At the r2SCAN+rVV10 with HSE06 band edges level, ZrSiO4(100)/hexagonal CdS(10-10) shows a valence-band offset (ZrSiO4 minus CdS) of -3.18 eV and a conduction-band offset (ZrSiO4 minus CdS) of 1.12 eV. At the r2SCAN+rVV10 with HSE06 band edges level, trigonal SiO2(10-10)/ilmenite-type CaSnO3(0001) shows a valence-band offset (SiO2 minus CaSnO3) of -0.702 eV and a conduction-band offset (SiO2 minus CaSnO3) of 2.36 eV. At the r2SCAN+rVV10 with HSE06 band edges level, RbBr(100)/Tl2PtCl6(100) shows a valence-band offset (RbBr minus Tl2PtCl6) of 0.263 eV and a conduction-band offset (RbBr minus Tl2PtCl6) of 3.06 eV. According to r2SCAN+rVV10 with HSE06 band edges, CaO(100)/La2SiO5(100) has a valence-band offset (CaO minus La2SiO5) of 0.61 eV and a conduction-band offset (CaO minus La2SiO5) of -0.32 eV.